Calculated properties

| compound | space group | system | theory | result |
|---|---|---|---|---|
| rhombohedral magnesium titanium tantalum oxide MgTi2TaO6 | R3, #146 | biaxial ε∥ = -1.6%, (0001) plane | PBEsol+DMFT | γ 18.64 mJ/(mol K²) |
| tetragonal Hf4ZrRh intermetallic | P4/mmm, #123 | - | PBEsol+DMFT | γ 14.112 mJ/(mol K²) |
| orthorhombic Nb2VRu5 intermetallic | Pbam, #55 | - | DFT-r2SCAN | hull distance 0.0 meV atom⁻¹; E_coh 6.44 eV atom⁻¹; total density of states (TDOS) at EF 0.37 per eV per atom; Sommerfeld parameter γ from the bare DOS at EF 7.04 mJ/(mol K²); crystallographic density Dx 10.55 g/cc |
| hexagonal Ti2Ta intermetallic | P6/mmm, #191 | - | PBEsol+DMFT | γ 11.106 mJ/(mol K²) |